When CrTiAs2 (space group Pmma, No. 51) is calculated with DFT (r2SCAN), the E_form is -0.71 eV atom⁻¹.
When a S_F center in Mg2SeO3F2 (space group Pnma, No. 62) is calculated with r²SCAN with HSE06 band edges, the ZPL of the conduction-band-to-defect transition (initial charge state 0) is 3.06 eV, the lattice reorganization energy λ (e⁻ capture, initial q = 0) is 0.90 eV, the mean phonon energy Eph for capture of an electron by the 0 charge state is 69 meV, the lower bound on the HR factor for electron capture at charge 0 is 13.0, the classical ΔEb for nonradiative electron capture at charge 0 is 1.31 eV and the emission maximum assuming radiative electron capture by a center of charge 0 is 2.17 eV.
When SrBa2As2O8 (space group R-3m, No. 166) is calculated with DFT (PBEsol), the lowest zone-center optical phonon frequency (negative if imaginary) is -43.51 cm⁻¹, the direction-averaged optical dielectric constant is 3.558, the long-wavelength refractive index n∞ averaged over polarisation directions is 1.886 and the ne − no is 0.032.
When Mg(0001) with a WB2(0001) overlayer, coincidence cell 3 is calculated with r²SCAN+rVV10, the work of separation W_sep is 3.42 J m⁻², the minimum interfacial distance is 2.95 angstrom and the contact potential is 0.990 eV.
When the La_Zr–Sc_Hf center in ZrHfO4 (space group Pc, No. 7) (an ordered alloy) is calculated with PBE0, the transition level (2-/0) above Ev is 1.66 eV.
When CoC6O2N6H8 (space group C2/m, No. 12) is calculated with r²SCAN+rVV10, the density ρ is 1.78 g/cm3.
When a Cr3C2(001)/ScPdSb(100) stack is calculated with r²SCAN+rVV10 with HSE06 band edges (remark: this method failed a lab check: a barrier's change between two metals on one substrate), the Ec − EF at the interface is 0.49 eV and the EF − Ev at the interface is -0.09 eV.
When Ru(0001) on NbO(110) (niobium monoxide structure) is calculated with r²SCAN+rVV10, the work of separation W_sep is 3.63 J m⁻², the work of adhesion Wad (at most 2γ_metal) is 3.63 J m⁻², the contact angle is 83 ° and the equilibrium interfacial distance d0 is 1.93 angstrom.